First-principles data

* Ca₄IrLa₄Ru (I4/mmm): DFT-PBEsol (remark: doubtful: the cell and its end members may not have kept one structure) formation energy referenced to the P4/mmm phases of Ca₂La₂Ru and Ca₂La₂Ir 8.619 meV/atom